Calculated properties

1. Mg3PtO2(BO3)2 (C2/m): r²SCAN electron Frohlich coupling 5.99, mean longitudinal polar phonon 77 meV
2. In<sub>2</sub>PtBa<sub>6</sub>O (Fm-3m): r²SCAN interband ε2 (3 eV) 5.6, interband ε2 (5 eV) 3.0
3. face-centered cubic hafnium: r²SCAN plasma frequency 6.12 eV, rms Fermi velocity 4.92 ×10⁵ m/s, resistivity times mean free path 6.76 ×10⁻¹⁶ Ω m²
4. InCu<sub>10</sub>Sr (Pmmm): r²SCAN width of hyperbolic range 0.00 eV, mean interband ε2 from 800 to 2500 nm 43
5. Sb on AlGaSb<sub>2</sub>(001): r²SCAN interface energy 0.69 J/m²
6. ScCuSrTe<sub>2</sub>S (Cmcm), n-type carriers: HSE06+SOC highest power factor over relaxation time (300 K) 3.1 ×10¹⁰ W/(m K² s), highest power factor over relaxation time (600 K) 8.6 ×10¹⁰ W/(m K² s), highest power factor over relaxation time (900 K) 16 ×10¹⁰ W/(m K² s)
7. niobium dioxide (C2/m), (100) slab, O termination above Nb: r²SCAN tensile surface stress averaged over directions -0.9 N/m
8. Mg<sub>2</sub>CaSe<sub>3</sub> (P-3m1): MACE-MPA-0+D3(BJ) (machine-learned potential) elastic constant C44 45.55 GPa, Poisson's ratio (Hill average) 0.227, longitudinal speed of sound in a polycrystal 5.335 km/s, transverse speed of sound in a polycrystal 3.172 km/s, elastic Debye temperature 375.3 K